First-principles data

monoclinic K5Cu3O4 (P21); r²SCAN+U; r2SCAN+U BTE 4ph share of heat-carrying phonon scattering at room temperature 20.0 %